{"formula": "Ag3Zr2", "sg": "P4/nmm", "xc": "r²SCAN", "single-crystal elastic constant C11 [GPa]": 147, "single-crystal elastic constant C12 [GPa]": 113, "single-crystal elastic constant C13 [GPa]": 94.3, "single-crystal elastic constant C33 [GPa]": 172, "single-crystal elastic constant C44 [GPa]": 63.4, "single-crystal elastic constant C66 [GPa]": 86.6}
{"formula": "CsCeBO6C", "sg": "P-1", "xc": "r²SCAN+rVV10", "formation energy [eV atom⁻¹]": -2.6}
{"formula": "Sn3TiO8", "sg": "Immm", "xc": "r²SCAN", "rms vibrational amplitude of titanium along a single axis at T = 298 K [Å]": 0.064, "rms vibrational amplitude of tin along a single axis at T = 298 K [Å]": 0.056, "rms vibrational amplitude of oxygen along a single axis at T = 298 K [Å]": 0.073}
{"formula": "Al2GeS", "sg": "I-42d", "xc": "HSE06 with spin–orbit coupling", "electrical conductivity per relaxation time σ/τ of the undoped material at 900 K [×10¹⁸ per Ω m s]": 0.00024}
{"formula": "GaFe5", "sg": "Cmmm", "xc": "PBEsol+DMFT", "largest local d moment surviving at long times in the paramagnet [Bohr magnetons]": 2.221, "highest instantaneous on-site magnetic moment of the d electrons [Bohr magnetons]": 2.560}
{"formula": "YMn2GeC", "sg": "Cmcm", "xc": "r²SCAN", "single-crystal elastic constant C11 [GPa]": 186, "single-crystal elastic constant C12 [GPa]": 67.7, "single-crystal elastic constant C13 [GPa]": 74.4, "single-crystal elastic constant C22 [GPa]": 164, "single-crystal elastic constant C23 [GPa]": 24.6, "single-crystal elastic constant C33 [GPa]": 206}
{"formula": "MoN2F4", "sg": "P-1", "case": "+1.6% uniaxial strain along [100]", "xc": "r²SCAN+rVV10", "magnetic moment per atom [μB/atom]": 0.3}
{"formula": "α-Al2O3", "sg": "R-3c", "xc": "r²SCAN", "B0 [GPa]": 259, "experimental value": "bulk modulus = 253 GPa (trigonal)"}
{"formula": "CuWTi", "sg": "P4/nmm", "xc": "PBEsol", "formation energy [eV atom⁻¹]": -0.1}
{"formula": "MgxCu1−xWO4 (x = 0.125)", "sg": "P2/c", "case": "random alloy", "xc": "r²SCAN", "remark": "The cell didn't keep the structure that is given, since it was strained by 7%, so its values are those of a distorted form", "formation energy [eV atom⁻¹]": -1.9}
{"formula": "Si2BP", "sg": "I-42d", "case": "holes", "xc": "HSE06 with spin–orbit coupling", "thermopower at 900 K for a doping level of 1e+18 cm⁻³ [μV K⁻¹]": 565, "thermopower at 900 K for a doping level of 1e+19 cm⁻³ [μV K⁻¹]": 467, "thermopower at 900 K for a doping level of 1e+20 cm⁻³ [μV K⁻¹]": 276, "thermopower at 900 K for a doping level of 1e+21 cm⁻³ [μV K⁻¹]": 116}
{"formula": "Fe2MoTe6", "sg": "C2/m", "xc": "r²SCAN+rVV10", "remark": "doubtful: the cells may differ in a second way, such as a distortion that only some of them made, so their differences needn't come from the stated change", "formation energy [eV atom⁻¹]": 0.0}
{"formula": "Ti3NbIn2", "sg": "P4/mmm", "xc": "r²SCAN", "interband ε2 averaged over 800–2500 nm": 36}
{"formula": "Hg2Cd3Se5", "sg": "R3m", "case": "+1% biaxial strain in the (10-10) plane", "xc": "PET-OMat-S (machine-learned potential)", "remark": "without LO-TO splitting", "highest optical phonon frequency at Γ [1/cm]": 175}
{"formula": "AgPd2(PO4)2", "sg": "Fddd", "xc": "r²SCAN", "rms vibrational amplitude of silver along a single axis at T = 0 K [Å]": 0.040, "rms vibrational amplitude of palladium along a single axis at T = 0 K [Å]": 0.035, "rms vibrational amplitude of phosphorus along a single axis at T = 0 K [Å]": 0.039, "rms vibrational amplitude of oxygen along a single axis at T = 0 K [Å]": 0.058}
{"formula": "GaAg2Y8", "sg": "C2/m", "xc": "r²SCAN", "logarithmic derivative of the magnetic moment with respect to volume": 0.94, "bulk modulus [GPa]": 53.1}